Calculated properties

| compound | symmetry | case | functional | wavenumber below which modes carry 50% of the heat in a polycrystal with 100 nm grains [cm^-1] | wavenumber below which modes carry 90% of the heat in a polycrystal with 100 nm grains [cm^-1] |
|---|---|---|---|---|---|
| Ba₂CaFeO₆ | Fm3̄m | for T = 300 K | r2SCAN+U | 61 | 203 |
| Sr3CaSe4 | Cmmm | at 300 K | r2SCAN+rVV10 | 78 | 126 |
| Fe2(HPO3)3 | P63/m | at 600 K | r2SCAN+U | 53 | 233 |
| Cu₄PtO₅ | P2/m | for T = 300 K | r2SCAN meta-GGA | 88 | 203 |
| Tm₂CuB₄O₁₀ | P2₁/c | for T = 600 K | r2SCAN meta-GGA | 86 | 822 |
| PtAsS₄ | C2/m | for T = 600 K | r2SCAN+rVV10 | 68 | 164 |
| pyrite-type SnO₂ | - | for T = 300 K | r2SCAN meta-GGA | 135 | 259 |
| Ba₂MnHfSe₅ | Cmc2₁ | for T = 300 K | r2SCAN+rVV10 | 38 | 94 |
| PdP₂ | Pa3̄ | for T = 300 K | r2SCAN meta-GGA | 115 | 242 |
| Ba₂Ag(BO₃)₂ | C2/m | for T = 600 K | r2SCAN meta-GGA | 57 | 274 |
| Ba₄BiSbO | I4mm | for T = 300 K | r2SCAN+rVV10 | 41 | 131 |
| CsHoS₂ | R3̄m | for T = 300 K | r2SCAN+rVV10 | 59 | 115 |
| half-Heusler HfPdSn | F-43m | at 300 K | r2SCAN meta-GGA | 87 | 144 |
| saltonseaite (K₃NaMnCl₆) | - | for T = 300 K | r2SCAN+U+rVV10 | 45 | 129 |
| Sc₂O₃ | R3̄c | for T = 600 K | r2SCAN meta-GGA | 128 | 327 |
| ordered Sr₀.₇₅Ca₀.₂₅SnO₃ | Pm | for T = 600 K | r2SCAN meta-GGA | 70 | 505 |